Computed values

Within r2SCAN+rVV10 shifted to the HSE06 gap, TaCs2I5Cl [I4mm, #107] is found to have a long-wavelength index of refraction of 2.08, an ε∞ of 4.33, a n at 589 nm of 2.25, a static electronic birefringence of 0.014, a double refraction for 589 nm light of 0.046 and a direct optical absorption onset E_onset at 1 μm⁻¹ of 2.46 eV.

Within r2SCAN+rVV10 shifted to the HSE06 gap, AcHBrCl [R3m, #160] is found to have a long-wavelength index of refraction of 1.92, an ε∞ of 3.68, a n at 589 nm of 1.96, a static electronic birefringence of 0.087, a double refraction for 589 nm light of 0.096 and an Abbe coefficient of 33.

Within r2SCAN+rVV10 shifted to the HSE06 gap, K6AtCl5 [C2/m, #12] is found to have a long-wavelength index of refraction of 1.61, an ε∞ of 2.58, a n at 589 nm of 1.63, a static electronic birefringence of 0.002, a double refraction for 589 nm light of 0.002 and an Abbe coefficient of 38.

La2H4Po [R-3m, #166] was studied in r2SCAN shifted to the HSE06 gap with spin–orbit coupling, where its long-wavelength index of refraction equals 2.83, its ε∞ equals 8.00, its n at 589 nm equals 3.37, its static electronic birefringence equals 0.106, its double refraction for 589 nm light equals 0.075 and its direct optical absorption onset E_onset at 1 μm⁻¹ equals 1.88 eV.

Within r2SCAN shifted to the HSE06 gap, AgPdP2O7 [C2] is found to have a long-wavelength index of refraction of 2.99, an ε∞ of 8.93, a n at 589 nm of 1.94, a static electronic birefringence of 2.044, a double refraction for 589 nm light of 0.148 and a direct optical absorption onset E_onset at 1 μm⁻¹ of 0.91 eV.

V4MgO8F4 [P1, #1] was studied in r2SCAN+U shifted to the HSE06 gap, where its long-wavelength index of refraction equals 2.05, its ε∞ equals 4.20, its n at 589 nm equals 2.15, its static electronic birefringence equals 0.244, its double refraction for 589 nm light equals 0.282 and its direct optical absorption onset E_onset at 1 μm⁻¹ equals 2.46 eV.

AlBi2S4I [C2/m, #12] was studied in r2SCAN+rVV10 shifted to the HSE06 gap, where its long-wavelength index of refraction equals 2.95, its ε∞ equals 8.72, its n at 589 nm equals 3.32, its static electronic birefringence equals 0.308, its double refraction for 589 nm light equals 0.421 and its direct optical absorption onset E_onset at 1 μm⁻¹ equals 2.35 eV.

ZrInCuSe3 [Cmcm, #63] was studied in r2SCAN shifted to the HSE06 gap, where its long-wavelength index of refraction equals 3.58, its ε∞ equals 12.8, its n at 589 nm equals 4.41, its static electronic birefringence equals 0.227, its double refraction for 589 nm light equals 1.068 and its direct optical absorption onset E_onset at 1 μm⁻¹ equals 1.00 eV.

Within r2SCAN shifted to the HSE06 gap, orthorhombic HfCaO3 is found to have a long-wavelength index of refraction of 1.96, an ε∞ of 3.82, a n at 589 nm of 1.99, a static electronic birefringence of 0.015, a double refraction for 589 nm light of 0.016 and an Abbe coefficient of 45.

MoMgSr2O6 [C2/m, #12] was studied in r2SCAN shifted to the HSE06 gap, where its long-wavelength index of refraction equals 2.16, its ε∞ equals 4.67, its n at 589 nm equals 2.25, its static electronic birefringence equals 0.007, its double refraction for 589 nm light equals 0.006 and its Abbe coefficient equals 16.

Au3KRb2As2 [R-3m, #166] was studied in r2SCAN+rVV10 shifted to the HSE06 gap, where its long-wavelength index of refraction equals 2.83, its ε∞ equals 8.00, its n at 589 nm equals 3.59, its static electronic birefringence equals 0.196, its double refraction for 589 nm light equals 0.658 and its direct optical absorption onset E_onset at 1 μm⁻¹ equals 1.87 eV.

Within r2SCAN+rVV10 shifted to the HSE06 gap, C9H21Cl2N3OPt [P-1] is found to have a long-wavelength index of refraction of 1.69, an ε∞ of 2.85, a n at 589 nm of 1.71, a static electronic birefringence of 0.097, a double refraction for 589 nm light of 0.104 and an Abbe coefficient of 44.

Within r2SCAN+rVV10 shifted to the HSE06 gap, Cs3Tl3CdBr8 [R-3m] is found to have a long-wavelength index of refraction of 1.83, an ε∞ of 3.34, a n at 589 nm of 1.88, a static electronic birefringence of 0.001, a double refraction for 589 nm light of 0.003 and an Abbe coefficient of 22.

KAsP2O8 [R-3, #148] was studied in r2SCAN shifted to the HSE06 gap, where its long-wavelength index of refraction equals 1.63, its ε∞ equals 2.67, its n at 589 nm equals 1.65, its static electronic birefringence equals 0.042, its double refraction for 589 nm light equals 0.048 and its Abbe coefficient equals 56.

ScNa3Sb2S6 [C2/m, #12] was studied in r2SCAN shifted to the HSE06 gap, where its long-wavelength index of refraction equals 2.88, its ε∞ equals 8.28, its n at 589 nm equals 3.40, its static electronic birefringence equals 0.425, its double refraction for 589 nm light equals 0.817 and its direct optical absorption onset E_onset at 1 μm⁻¹ equals 2.50 eV.

C2H5NS [P2_1/c, #14] was studied in r2SCAN+rVV10 shifted to the HSE06 gap, where its long-wavelength index of refraction equals 1.79, its ε∞ equals 3.20, its n at 589 nm equals 1.84, its static electronic birefringence equals 0.315, its double refraction for 589 nm light equals 0.362 and its Abbe coefficient equals 22.

CaFeVP4O14 [P1, #1] was studied in r2SCAN+U shifted to the HSE06 gap, where its long-wavelength index of refraction equals 1.70, its ε∞ equals 2.90, its n at 589 nm equals 1.74, its static electronic birefringence equals 0.049, its double refraction for 589 nm light equals 0.060 and its direct optical absorption onset E_onset at 1 μm⁻¹ equals 2.61 eV.

Within r2SCAN+rVV10 shifted to the HSE06 gap, Ag2CePbCl8 [P2/m, #10] is found to have a long-wavelength index of refraction of 2.26, an ε∞ of 5.10, a n at 589 nm of 2.23, a static electronic birefringence of 0.198, a double refraction for 589 nm light of 1.325 and a direct optical absorption onset E_onset at 1 μm⁻¹ of 1.31 eV.

RuIn2BiO8 [Cmmm, #65] was studied in r2SCAN shifted to the HSE06 gap, where its long-wavelength index of refraction equals 2.62, its ε∞ equals 6.84, its n at 589 nm equals 2.97, its static electronic birefringence equals 0.614, its double refraction for 589 nm light equals 1.032 and its direct optical absorption onset E_onset at 1 μm⁻¹ equals 1.82 eV.

Within r2SCAN shifted to the HSE06 gap with spin–orbit coupling, Bi2ZnRa2 [Ibam, #72] is found to have a long-wavelength index of refraction of 4.35, an ε∞ of 18.9, a n at 589 nm of 3.49, a static electronic birefringence of 0.502, a double refraction for 589 nm light of 0.624 and a direct optical absorption onset E_onset at 1 μm⁻¹ of 0.26 eV.

Ca4GeBr4 [C2/m, #12] was studied in r2SCAN+rVV10 shifted to the HSE06 gap, where its long-wavelength index of refraction equals 2.34, its ε∞ equals 5.49, its n at 589 nm equals 2.78, its static electronic birefringence equals 0.172, its double refraction for 589 nm light equals 0.101 and its direct optical absorption onset E_onset at 1 μm⁻¹ equals 1.11 eV.

Within r2SCAN shifted to the HSE06 gap, Sc2Ca3Ge3O12 garnet is found to have a long-wavelength index of refraction of 1.82, an ε∞ of 3.32, a n at 589 nm of 1.85, an Abbe coefficient of 49, a direct optical absorption onset E_onset at 1 μm⁻¹ of 5.69 eV and a calculated blueshift of the absorption onset from the bandgap of 0.19 eV.

Sc(HCO2)3 [R-3c] was studied in r2SCAN+rVV10 shifted to the HSE06 gap, where its long-wavelength index of refraction equals 1.64, its ε∞ equals 2.70, its n at 589 nm equals 1.66, its static electronic birefringence equals 0.250, its double refraction for 589 nm light equals 0.268 and its Abbe coefficient equals 43.

Within r2SCAN+rVV10 shifted to the HSE06 gap, TcCl2F5 [P-1] is found to have a long-wavelength index of refraction of 2.18, an ε∞ of 4.73, a n at 589 nm of 1.98, a static electronic birefringence of 0.841, a double refraction for 589 nm light of 0.509 and a direct optical absorption onset E_onset at 1 μm⁻¹ of 1.01 eV.

Within r2SCAN+rVV10 shifted to the HSE06 gap, C3H7ClN6 [C2/m, #12] is found to have a long-wavelength index of refraction of 1.75, an ε∞ of 3.07, a n at 589 nm of 1.79, a static electronic birefringence of 0.349, a double refraction for 589 nm light of 0.382 and an Abbe coefficient of 30.

C4H6AgN3 [I-42d, #122] was studied in r2SCAN+rVV10 shifted to the HSE06 gap, where its long-wavelength index of refraction equals 1.76, its ε∞ equals 3.10, its n at 589 nm equals 1.79, its static electronic birefringence equals 0.045, its double refraction for 589 nm light equals 0.050 and its Abbe coefficient equals 33.

ordered Cs1.5Rb0.5KAs [P3m1, #156] was studied in r2SCAN+rVV10 shifted to the HSE06 gap, where its long-wavelength index of refraction equals 2.61, its ε∞ equals 6.83, its n at 589 nm equals 2.43, its static electronic birefringence equals 0.076, its double refraction for 589 nm light equals 0.618 and its direct optical absorption onset E_onset at 1 μm⁻¹ equals 1.01 eV.

BaMnO(BO3) [Pnma] was studied in r2SCAN+U shifted to the HSE06 gap, where its long-wavelength index of refraction equals 1.90, its ε∞ equals 3.60, its n at 589 nm equals 1.94, its static electronic birefringence equals 0.127, its double refraction for 589 nm light equals 0.148 and its Abbe coefficient equals 27.

Within r2SCAN+rVV10 shifted to the HSE06 gap, Pu2RbSbS8 [Cm, #8] is found to have a long-wavelength index of refraction of 2.68, an ε∞ of 7.16, a n at 589 nm of 2.95, a static electronic birefringence of 0.460, a double refraction for 589 nm light of 0.704 and a direct optical absorption onset E_onset at 1 μm⁻¹ of 1.61 eV.

CrFe2Cl8 [Cm, #8] was studied in r2SCAN+U+rVV10 shifted to the HSE06 gap, where its long-wavelength index of refraction equals 2.01, its ε∞ equals 4.04, its n at 589 nm equals 2.20, its static electronic birefringence equals 0.224, its double refraction for 589 nm light equals 0.449 and its direct optical absorption onset E_onset at 1 μm⁻¹ equals 1.35 eV.

BaFeS2O8 [P-1, #2] was studied in r2SCAN+U shifted to the HSE06 gap, where its long-wavelength index of refraction equals 1.67, its ε∞ equals 2.79, its n at 589 nm equals 1.69, its static electronic birefringence equals 0.005, its double refraction for 589 nm light equals 0.006 and its Abbe coefficient equals 65.

Within r2SCAN+rVV10 shifted to the HSE06 gap, BiMnBaF [P4/nmm, #129] is found to have a long-wavelength index of refraction of 2.86, an ε∞ of 8.19, a n at 589 nm of 3.32, a static electronic birefringence of 0.274, a double refraction for 589 nm light of 0.258 and a direct optical absorption onset E_onset at 1 μm⁻¹ of 1.44 eV.